Computed values

Q: What does r2SCAN+U give for Mg7NiMn6O14 (P4mm)?
A: The net moment is 0.0 μB/atom.

Q: What does PBE0 give for the O–Ge complex (O_i–Ge_La) in A-La2O3 (remark: some electrons of Ge_La–O_i(-5) may be the host's own; the host may rearrange around Ge_La–O_i(-5))?
A: The binding energy (positive if they attract) (Ge_La(-3) + O_i(-2) → Ge_La–O_i(-5)) is -0.12 eV.

Q: What does r2SCAN+rVV10 give for C13H14O5 (P21, no. 4)?
A: The energy above hull is 224 meV/atom, the cohesive energy is 4.92 eV/atom and the density is 1.38 g/cm³.

Task: estimate the r2SCAN with HSE06 band edges result for a Cd-on-Ba antisite defect (CdBa) in Cd2Cu2Ba2S5 (C2/m, no. 12).
Answer: emission width at 300 K (hole capture at charge -1) 0.42 eV

Q: What does r2SCAN give for Al5Ga4Zn (Pmmm, no. 47)?
A: The permittivity at 633 nm (ε1) is -64 and the permittivity at 633 nm (ε2) is 23.

Q: What does r2SCAN give for Sn2NiY (Immm, no. 71)?
A: The permittivity at 633 nm (ε1) is 3.7 and the permittivity at 633 nm (ε2) is 23.

Task: estimate the r2SCAN+U result for Cs8Fe2O7 (P21/c).
Answer: hole mass (at 14° from the normal to the bc plane) 17 m_e, hole mass (along b) 23 m_e and hole mass (at 14° from c) 38 m_e

Q: What does r2SCAN give for Zr3YF15 (C2/c, no. 15)?
A: The mean Bader charge (Y) is 2.45 e, the mean Bader charge (Zr) is 2.93 e and the mean Bader charge (F) is -0.75 e.